Simulation summary

At the PBEsol level, Cu₄Si₂Te₅S [Cm] shows a formation energy of -0.1 eV/atom.
At the LAK level, GaAl₃Sb₃As [R3m] shows a formation energy of -0.3 eV/atom.